Simulation summary

Ag3IBr2 (space group P-3m1) | PBE | unit cell volume (Z = 1) 158.1 Å³ | volume per atom 26.34 Å³